Computed values

* BaAgP3O9 (space group P2_12_12_1), Tb replacing Ag, defect formation energy minimized over growth conditions: r2SCAN with HSE06 band edges (remark: further charges may be stable) energy of defect formation with the Fermi level at the gap centre 3.98 eV
* LaMoO4 (space group P4/nbm): r2SCAN+U maximum spin moment within an atomic sphere 0.47 Bohr magnetons
* BaPdTe (space group I4_1md): r2SCAN+rVV10 modulus of rigidity (G) 25.4 GPa, Young modulus 66.7 GPa, Poisson ratio 0.31, density 7.08 g/cc, bulk modulus under hydrostatic loading 58.8 GPa, universal anisotropy 0.13
* Tl2Y4Cu4S9 (space group C2/m): DFT-r2SCAN computed band-gap energy 1.05 eV
* Pt2Ag13 (space group P-1): DFT-r2SCAN ρλ along the worst axis 15.2 ×10⁻¹⁶ Ω m²
* Be2SnGeP4 (space group I-42m): DFT-r2SCAN modulus of rigidity (G) 61 GPa, Young modulus 148 GPa
* GaAl2P3 (space group I-4m2): DFT-r2SCAN mean atomic volume 20.4 Å³/atom
* largely disordered Ba on amorphous ZrO2 with 4.5 O/nm² between them: r2SCAN with HSE06 band edges (remark: a learned potential made the glass; doubtful) p-type barrier height 4.444 eV
* Ba5Te4Se (space group Immm), T = 600 K: r2SCAN+rVV10 κL along a in a single 100 nm grain 1.7 W/(m K), intragrain lattice thermal conductivity along b for a grain size of 100 nm 1.8 W/(m K), lattice thermal conductivity along the c axis within a single 100 nm grain 1.5 W/(m K)
* SrMn2Al9 (space group P6/mmm): DFT-r2SCAN elastic stiffness C11 143 GPa, elastic stiffness C12 58.1 GPa, elastic stiffness C13 34.7 GPa, elastic stiffness C33 120 GPa, elastic stiffness C44 61.7 GPa
* Sr2Pt4SnBi3 (space group P-4m2): r2SCAN+rVV10 density 11.4 g/cc
* La2Pt4AgGe3 (space group P-4m2): DFT-r2SCAN Im ε_inter at ħω = 3 eV 10, Im ε_inter at ħω = 5 eV 8.0
* Fr3K(TeO3)2 (space group P-3m1): r2SCAN+rVV10 ab-plane hole mass 27 m_e, hole eff. mass (c direction) 1.5 m_e
* Sc3As2 (space group P4/m): DFT-r2SCAN Curie–Weiss temperature 121 K
* C17H17FO2 (space group P-1): r2SCAN+rVV10 convex hull distance ΔE_hull 188 meV/atom, atomization energy per atom 4.98 eV per atom, density 1.41 g/cc
* IrRhIn4 (space group P4/mmm): DFT-HSE06 computed band-gap energy 0.00 eV